Calculated properties

orthorhombic Cd3 O4 Zn1 (No. 31)
functional: r²SCAN
unit cell volume (16 atoms): 240.3 Å³

rhombohedral Ba2 Co1 Ga1 (No. 160)
functional: r²SCAN
unit cell volume (hexagonal axes): 427.1 Å³
number of formula units Z: 3

orthorhombic Al1 Nb6 V1 (No. 65)
functional: HSE06
unit cell volume: 272.0 Å³
number of formula units Z: 2

monoclinic Cs1 H1 S1 (No. 11)
functional: WC
unit cell volume: 176.0 Å³
number of atoms in the cell: 6
volume per atom: 29.34 Å³